Computed values

RbY2AgS4 (P-6m2) by rSCAN → cell volume V 195.4 Å³, number of atoms in the cell 8, volume per atom 24.43 Å³
Ni2In2SnSb (P-4m2) by PBEsol → cell volume V (6 atoms) 117.7 Å³
TaMo2C2 (R-3m) by r2SCAN → cell volume V (hexagonal axes) 179.2 Å³, number of atoms in the cell 15, volume per atom 11.95 Å³
Ba3MnSb2O9 (P-3m1) by r²SCAN+U → cell volume V 209.8 Å³, number of atoms in the cell 15
CaPb2NAs (P4/mmm) by PET-OMat-S (machine-learned potential) → cell volume V (5 atoms) 121.1 Å³, volume per atom 24.21 Å³
AlAgClBr3 (P1) by PET-MAD-S 1.6 (machine-learned potential) → cell volume V (Z = 1) 194.2 Å³
chalcopyrite InCuSe2 by HSE06+D3 → cell volume V 379.7 Å³, number of atoms in the cell 16
Ra4TeSH4 (Cmmm) by PBEsol → cell volume V (20 atoms) 524.7 Å³, volume per atom 26.24 Å³
tetragonal spinel Rh2CuO4 by r2SCAN → cell volume V 304.6 Å³, number of atoms in the cell 28, volume per atom 10.88 Å³
Y3Au2Ga (P4/mmm) by BLYP → cell volume V (Z = 1) 146.6 Å³
GaIn2PAs2 (Imm2) by PBEsol → cell volume V (12 atoms) 303.1 Å³, volume per atom 25.26 Å³
CdZnS2 (P4/mmm) by LDA → cell volume V 69.19 Å³, number of formula units Z 1
IrOsSrSe6 (P312) by HSE06 → cell volume V 204.0 Å³, number of atoms in the cell 9
Ti3Ni2 (Pmmm) by r2SCAN → cell volume V (20 atoms) 281.8 Å³
SnPt2AlSr (I-4m2) by PBEsol → cell volume V (10 atoms) 212.0 Å³
Na2SiO3 (Cmc2_1) by BEEF-vdW → cell volume V (24 atoms) 319.4 Å³